First-principles data

| Compound | Space group | Case | Method | Remark | Result |
|---|---|---|---|---|---|
| monoclinic Y2(CN2)3 | C2/m | Si atom occupying a N lattice site (Si_{N}), Wyckoff position 4i (0.31, 0, 0.67), chemical potentials set by the decomposition products | r2SCAN with HSE06 band edges | further charges may be stable | formation energy at the VBM for charge state +3 1.89 eV; formation energy at the VBM for charge state +2 3.51 eV; formation energy at the VBM for charge state +1 5.33 eV; formation energy at the VBM for charge state 0 7.61 eV; formation energy at the VBM for charge state -1 9.56 eV |
| orthorhombic CoAsS | Pmn2_1 | O atom occupying a S lattice site (O_{S}), in the growth environment that most promotes this defect | r2SCAN with HSE06 band edges | - | formation energy at the VBM for charge state 0 1.11 eV |
| parascandolaite (KMgF3) | - | Al atom occupying a Mg lattice site (Al_{Mg}), in the growth environment that most promotes this defect | r2SCAN with HSE06 band edges | further charges may be stable | formation energy at the VBM for charge state +1 -6.30 eV; formation energy at the VBM for charge state -1 12.65 eV |
| alpha-MgAgSb | - | native Sb interstitial (Sb_{i}), in the growth environment that most promotes this defect | r2SCAN with HSE06 band edges | further charges may be stable | formation energy at the VBM for charge state 0 2.98 eV; formation energy at the VBM for charge state -1 2.98 eV |
| NH4ScAs2O7 | P21/c | Sc on As's site, site 4e at 0.44 0.63 0.69, in equilibrium with the phases into which the crystal would decompose | r2SCAN with HSE06 band edges | further charges may be stable; The perfect crystal gains by a distortion that a defect or a carrier set off in another calculation, so it is probably unstable at 0 K, and these numbers are for the undistorted form; From another starting structure this defect rearranged the whole cell, so a lower form exists, its energies are upper limits, and its levels may be wrong | formation energy at the VBM for charge state 0 4.82 eV; formation energy at the VBM for charge state -1 7.30 eV; formation energy at the VBM for charge state -2 9.83 eV |
| triclinic Ag2CdZn3Ga2S8 | P1 | Nd atom occupying a Cd lattice site (Nd_{Cd}), in the growth environment that most promotes this defect | r2SCAN with HSE06 band edges | - | formation energy at the VBM for charge state +1 -0.10 eV; formation energy at the VBM for charge state 0 2.53 eV; formation energy at the VBM for charge state -1 5.38 eV |
| tetragonal ordered AlSb0.5As0.5 | P-4m2 | Si atom occupying an Al lattice site (Si_{Al}), in the growth environment that most promotes this defect | r2SCAN+rVV10 with HSE06 band edges | - | formation energy at the VBM for charge state +1 0.07 eV; formation energy at the VBM for charge state 0 1.38 eV |
| hexagonal CaGa2As2 | P6_3/mmc | C atom occupying an As lattice site (C_{As}), in the growth environment that most promotes this defect | r2SCAN with HSE06 band edges | - | formation energy at the VBM for charge state 0 1.39 eV; formation energy at the VBM for charge state -1 1.39 eV |